First-principles data

According to r2SCAN, S4 Se3 Si1 Y8 in R-3m, #166 has a plasma frequency of 3.69 eV, a square root of the mean-square Fermi velocity of 5.78 ×10⁵ m/s, a figure of merit ρ$_{0λ}$ of 22.6 ×10⁻¹⁶ Ω m², a smallest intraband plasma frequency of 3.44 eV, a Drude plasma energy (maximum over directions) of 3.80 eV and a product of resistivity and electron mean free path along the most favourable axis of 21.2 ×10⁻¹⁶ Ω m². At the r2SCAN level, rocksalt TiC shows a ρ$_{calc}$ of 4.91 g/cm³, an energy relative to competing phases of -48 meV per atom, a cohesive energy (E$_{coh}$) of 7.13 eV/atom and a density of states at the Fermi level of 0.12 per eV per atom. Measurements on it find a density of 4.92 g/cm³ (face centered cubic) and a cohesive energy of 328 kcal/mol. According to r2SCAN, C1 Cr2 Ge1 La1 Si1 in P4mm, #99 has a polycrystalline shear wave velocity of 3.869 km s⁻¹ and a Debye temperature from elastic constants of 511.7 K. At the r2SCAN + spin-orbit coupling level, CdGa4Sb4Se in R3m (remark: The undoped crystal's own electrons and holes change the coefficient by 10 μV/K or more up to 10¹⁸ per cm³ at 600 K and up to 10¹⁹ at 900 K, and the second set's often at heavier doping and lower temperature too. Those values, of which some even have their sign reversed, hang on the gap, and on giving electrons and holes the same relaxation time. r2SCAN usually makes a gap too narrow. HSE06 gives these bands a gap of 0.60 eV) shows an intrinsic Seebeck coefficient at 300 K of -261 μV/K, an intrinsic Seebeck coefficient at 600 K of -169 μV/K and an intrinsic Seebeck coefficient at 900 K of -172 μV/K. According to r2SCAN+rVV10, P21/m NbSe3(10-1) on Pnma CuSbS2(001) (remark: this method failed a lab check: work of separation) has a work per unit area to separate the interface into two free surfaces of 0.33 J m-2. According to r2SCAN, Ba2 F1 N1 in R-3m, #166 (+1.6% biaxial strain in the (0001) plane) has a unit-cell edge length a of 4.058 Å, a unit-cell edge length c of 19.61 Å, a ρ$_{calc}$ of 5.481 g/cm³, a mean nearest-neighbour (NN) spacing of 2.817 Å, a minimum distance from N to its nearest neighbors of 2.775 Å and a longest N bond length in the first coordination shell of 2.775 Å. At the r2SCAN + spin-orbit coupling level, O1 Sb2 Te2 in C2/m, #12 (remark: The undoped crystal's own electrons and holes change the coefficient by 10 μV/K or more up to 10¹⁹ per cm³ at 300 K, up to 10²⁰ at 600 K and up to 10²⁰ at 900 K, and the second set's often at heavier doping and lower temperature too. Those values, of which some even have their sign reversed, hang on the gap, and on giving electrons and holes the same relaxation time. r2SCAN usually makes a gap too narrow. HSE06 gives these bands a gap of 0.35 eV) shows a n$_{i}$ at 300 K of 1.4e+18 cm⁻³, a n$_{i}$ at 600 K of 2.3e+19 cm⁻³ and a n$_{i}$ at 900 K of 7.1e+19 cm⁻³. According to r2SCAN, Al1 Ru5 Ta4 in P4/mmm, #123 has a plasma frequency of 4.08 eV, a square root of the mean-square Fermi velocity of 4.01 ×10⁵ m/s, a figure of merit ρ$_{0λ}$ of 14.0 ×10⁻¹⁶ Ω m², a smallest intraband plasma frequency of 1.84 eV, a Drude plasma energy (maximum over directions) of 4.83 eV and a product of resistivity and electron mean free path along the most favourable axis of 10.4 ×10⁻¹⁶ Ω m². According to HSE06 + spin-orbit coupling, Ge/GeSn (12.5% Sn) on Ge$_{0.90625}$Sn$_{0.09375}$(001) has a band offset CBM(second layer) − CBM(first layer) of -0.146 eV, a band offset VBM(first layer) − VBM(second layer) of -0.0787 eV, a calculated bandgap of the first layer of 0.506 eV and a calculated bandgap of the second layer of 0.282 eV. At the r2SCAN level, Ac1 Am1 B12 in P4/mmm, #123 shows a DOS at E$_{F}$ of 0.090 per eV per atom. According to LDA, Hg2 Sn1 Te5 Zn2 in R3m, #160 (remark: doubtful: it includes the strain energy of another functional's geometry) has a ΔE$_{f}$ of -0.15 eV/atom. According to r2SCAN, Mg4 Pd1 Rh1 in P4/mmm, #123 has an EFG V$_{zz}$ (Rh) of 2.90 ×10²¹ V/m², a Rh quadrupolar asymmetry parameter η$_{Q}$ of 0.00, an EFG V$_{zz}$ (Pd) of 0.35 ×10²¹ V/m², a Pd quadrupolar asymmetry parameter η$_{Q}$ of 0.00, a Pd quadrupolar coupling constant C$_{Q}$ (absolute value) of 5.61 MHz and a highest ν$_{NQR}$(Pd) of 1.68 MHz.